Calculated properties

formula, space group, functional, result
Mn6Fe7, R-3m, r2SCAN meta-GGA, "cell volume V (hexagonal axes, Z = 3) 500.8 Å³"
Al1 Ga1 O3, No. 161, MACE-MPA-0 (machine-learned potential), "cell volume V (hexagonal axes, 30 atoms) 279.4 Å³"
Pd1 Sn1, No. 198, PET-OMat-S (machine-learned potential), cell volume V 154.2 Å³; number of formula units Z 4
Si2 Zr1, No. 70, r2SCAN meta-GGA, cell volume V (Z = 8) 398.1 Å³
Al3 C2 Hf6 N1, No. 12, r²SCAN+SOC, cell volume V 387.9 Å³; number of atoms in the cell 24; volume per atom 16.16 Å³
AgIn4AlSe8, P-42m, PET-OMAD-S (machine-learned potential), cell volume V (Z = 1) 382.8 Å³
Al5 Cu1 Zr2, No. 139, DFT (PBE), cell volume V (16 atoms) 269.3 Å³; volume per atom 16.83 Å³
B4 Mn1, No. 14, revTPSS, cell volume V (Z = 4) 141.6 Å³
Ni3Cu5, Cmmm, DFT (PBEsol), cell volume V (Z = 2) 174.3 Å³
Al3 As3 Ga2 P2, No. 8, GFN1-xTB (tight binding), cell volume V 443.3 Å³; number of formula units Z 2; volume per atom 22.16 Å³
Rb7NbAs4, Pmn21, r²SCAN+rVV10, cell volume V (Z = 2) 849.8 Å³
Ni3Sn4, C2/m, MACE-MPA-0 (machine-learned potential), cell volume V (14 atoms) 256.3 Å³; volume per atom 18.31 Å³
Ca2 F6 Pd1, No. 136, r2SCAN meta-GGA, cell volume V (18 atoms) 274.9 Å³; volume per atom 15.27 Å³
Sr5Pa3O12, P-62m, r2SCAN meta-GGA, cell volume V (20 atoms) 324.8 Å³
Ca1 O2 Zn1, No. 115, r2SCAN meta-GGA, cell volume V (4 atoms) 51.80 Å³
Mn2Fe5O2N6, R3m, r2SCAN meta-GGA, "cell volume V (hexagonal axes, Z = 3) 477.9 Å³"
WTiCGe, R3m, PET-MAD-S 1.6 (machine-learned potential), cell volume V (hexagonal axes) 160.3 Å³; number of atoms in the cell 12
Cd1 Mg2 S4 Zn1, No. 8, r2SCAN meta-GGA, cell volume V 359.0 Å³; number of formula units Z 2
Ti2NbMoS8, Pmm2, rev-vdW-DF2, cell volume V (12 atoms) 224.6 Å³; volume per atom 18.72 Å³
Co1 Cu1 Sc2 Sn2, No. 156, r²SCAN+rVV10, cell volume V 111.7 Å³; number of formula units Z 1
Cu3 Na1 O12 Ti4, No. 204, r2SCAN meta-GGA, cell volume V (Z = 2) 398.0 Å³; volume per atom 9.950 Å³
Pt5Ge, C2/m, DFT (PBEsol), cell volume V 181.4 Å³; number of atoms in the cell 12
As1 In1 P1 Sb1, No. 25, PET-OMat-S (machine-learned potential), cell volume V 98.85 Å³; number of formula units Z 1
Ba3 O12 Re2 Sr1 Ti2, No. 123, r2SCAN meta-GGA, cell volume V 255.2 Å³; number of formula units Z 1